BiSe2S3F (P1); HSE06+D3(BJ) (remark: doubtful); harmonic mean of the directional hole effective masses: 0.335 m₀
keatite (silica), -4.5% uniaxial strain along [110], other dimensions held; GGA-PBEsol (remark: doubtful); harmonic mean of the directional hole effective masses: 3.639 m₀; strain energy per atom: 13.88 meV/atom
Ca<sub>4</sub>Sn<sub>2</sub>S<sub>3</sub>O<sub>5</sub> (Pm, #6), -1% biaxial strain in the (001) plane; GGA-PBEsol (remark: doubtful); harmonic mean of the directional hole effective masses: 0.774 m₀
Li<sub>4</sub>Nb<sub>4</sub>SO<sub>7</sub> (Cm, #8); BEEF-vdW; harmonic mean of the directional hole effective masses: 0.758 m₀
ZrMoWO<sub>8</sub> (zirconium molybdenum tungsten oxide) (Cm, #8), at 6 GPa; revTPSS; harmonic mean of the directional hole effective masses: 1.805 m₀
SrHOF (P63mc), +4.5% shear strain between [1-100] and [11-20]; HSE (remark: doubtful: two programs disagree under PBEsol); harmonic mean of the directional hole effective masses: 7.591 m₀
In<sub>2</sub>GaAlSb<sub>4</sub> (indium gallium aluminum antimonide) (Cm, #8); MVS; harmonic mean of the directional hole effective masses: 0.191 m₀
C<sub>6</sub>H<sub>6</sub>N<sub>2</sub>O<sub>4</sub>Se (Cc, #9); AK13 (remark: doubtful); harmonic mean of the directional hole effective masses: 4.978 m₀
CaGa<sub>2</sub>Se<sub>2</sub>Te<sub>2</sub> (Cccm, #66); r²SCAN (remark: doubtful: two programs disagree under PBEsol); harmonic mean of the directional hole effective masses: 0.544 m₀
Cs<sub>2</sub>NaInBr<sub>4</sub> (cesium sodium indium bromide) (P2/m, #10); rev-vdW-DF2; harmonic mean of the directional hole effective masses: 1.116 m₀
SrAl<sub>2</sub>TiO<sub>6</sub> (strontium aluminum titanium oxide) (R32, #155), on the lattice of SrAl2ZrO6; mBJ; harmonic mean of the directional hole effective masses: 1.597 m₀
Li<sub>2</sub>MgSnSe<sub>4</sub> (lithium magnesium tin selenide) (I-4, #82); GGA-PBEsol; harmonic mean of the directional hole effective masses: 0.508 m₀
ScLaO<sub>3</sub> (scandium lanthanum oxide) (C2/c, #15); GGA-PBEsol; harmonic mean of the directional hole effective masses: 0.861 m₀; shear modulus (VRH average): 77.92 GPa; Young's modulus (Voigt–Reuss–Hill average): 200.4 GPa; ω<sub>max</sub>(Γ) of the simulation cell: 682.9 1/cm; ν<sub>H</sub>: 0.286; longitudinal wave velocity of the polycrystalline aggregate: 6.644 km s⁻¹
Cs<sub>2</sub>PtH<sub>2</sub> (cesium platinum hydride) (I4/mmm, #139); vdW-DF2 (remark: doubtful); harmonic mean of the directional hole effective masses: 2.977 m₀
Cs<sub>2</sub>CdSbH (P2<sub>1</sub>/m, #11); DFT-LDA (remark: doubtful); harmonic mean of the directional hole effective masses: 2.376 m₀
Sr2Ag2MgO2Se2 (I4/mmm); GGA-PBEsol; harmonic mean of the directional hole effective masses: 0.389 m₀; shear modulus (VRH average): 43.16 GPa; Young's modulus (Voigt–Reuss–Hill average): 108.5 GPa; stiffness matrix element C11: 145.7 GPa; stiffness matrix element C12: 65.20 GPa
LiBeAs (lithium beryllium arsenide) (P6<sub>3</sub>mc, #186); BEEF-vdW; harmonic mean of the directional hole effective masses: 0.234 m₀; stiffness matrix element C13: 23.56 GPa; stiffness matrix element C33: 136.5 GPa; stiffness matrix element C44: 59.31 GPa
Mg<sub>5</sub>ZnSe<sub>3</sub>Te<sub>3</sub> (P3m1, #156), -1.5% biaxial strain in the (11-20) plane; r²SCAN; harmonic mean of the directional hole effective masses: 0.400 m₀; strain energy per atom: 2.811 meV/atom; mean in-plane stress σ<sub>∥</sub> (positive = tensile): -1.018 GPa
Pb<sub>2</sub>CdS<sub>2</sub>Se (C2, #5); r²SCAN; harmonic mean of the directional hole effective masses: 0.293 m₀; ΔE vs. Imm2 order: 2.158 meV/atom
C17H10N5O8Te4 (P-1); mTASK (remark: doubtful); harmonic mean of the directional hole effective masses: 1.445 m₀
SrO<sub>3</sub> (strontium oxide) (P-42<sub>1</sub>m, #113); GGA-PBEsol; harmonic mean of the directional hole effective masses: 1.711 m₀; shear modulus (VRH average): 45.17 GPa; Young's modulus (Voigt–Reuss–Hill average): 114.2 GPa; stiffness matrix element C11: 137.9 GPa; stiffness matrix element C12: 80.22 GPa
Li<sub>2</sub>ScAlO<sub>4</sub> (lithium scandium aluminum oxide) (I-42m, #121); r²SCAN; harmonic mean of the directional hole effective masses: 2.522 m₀